DFT results

C18H17N3 in P-1 by r²SCAN+rVV10 -> mean net atomic charge of C from Bader analysis 0.17 e, mean net atomic charge of H from Bader analysis 0.05 e, mean net atomic charge of N from Bader analysis -1.27 e
zinc-blende GeSi in F-43m, interstitial W by r²SCAN with HSE06 band edges -> PL FWHM (300 K, electron capture, initial charge +1) 0.18 eV
CsNaThCl$_{6}$ in P$\bar{3}$1c by r²SCAN+rVV10 -> n-type DOS effective mass 35 m₀, conduction band effective density of states N$_{c}$ at room temperature 5.2e+21 cm⁻³, ΔE to next CB 0.00 eV, effective mass of a hole (m*$_{h}$) 18 m₀, valence-band density-of-states effective mass 20 m₀, effective DOS N$_{v}$ (T = 300 K) 2.3e+21 cm⁻³
(010) Sc$_{6}$SeS$_{5}$ surface in C2/m, 5.5 Å film by SevenNet-l3i5 (machine-learned potential) -> specific surface energy 1.0 J m-2
Li$_{2}$AgPS$_{4}$ in I$\bar{4}$2m by optPBE-vdW -> volume 20 Å³/atom
scandium disilicide in I4$_{1}$/amd by DFT (r2SCAN) -> unscreened plasma frequency 4.8 eV, root-mean-square Fermi velocity 0.60 ×10⁶ m/s, total density of states at E$_{F}$ (spin up + spin down) 0.42 per eV per atom, EPC constant λ 0.50, transport electron-phonon coupling constant 0.53, phonon energy at which the cumulative transport electron-phonon coupling reaches half its total 27 meV
Ta$_{2}$FeB$_{2}$ in Immm by DFT (r2SCAN) -> D(E$_{F}$) with spin-orbit interaction 0.34 per eV per atom, atomization energy per atom with SOC 7.06 eV atom⁻¹
(111) Ti$_{2}$WB$_{2}$ surface in P4/mbm by DFT (r2SCAN) -> work function 4.4 eV